We ran r2SCAN meta-GGA on the 155Gd nuclear gamma resonance (NGR) spectrum of GdYPt4Sn2 (P-6m2) and found that its isomer shift against a source in SmPd3 (Gd) is 0.37 mm/s, its quadrupole coupling (Gd) is -3.35 mm/s, its field gradient Vzz (Gd) is -7.61 ×10²¹ V/m² and its field gradient's asymmetry (Gd) is 0.00.